First-principles data

Task: estimate the r²SCAN result for Co1 P1 Pd5 (P4/mmm).
Answer: mean Bader atomic volume of cobalt 11.4 Å^3, mean Bader atomic volume of palladium 15.8 Å^3 and mean Bader atomic volume of phosphorus 12.2 Å^3

Q: What does r²SCAN+rVV10 give for C14H12CdN4O2S2 (P-1)?
A: The mean Bader atomic volume of cadmium is 16.0 Å^3, the mean Bader atomic volume of carbon is 10.1 Å^3, the mean Bader atomic volume of oxygen is 14.0 Å^3, the mean Bader atomic volume of nitrogen is 17.0 Å^3, the mean Bader atomic volume of hydrogen is 6.1 Å^3 and the mean Bader atomic volume of sulfur is 31.1 Å^3.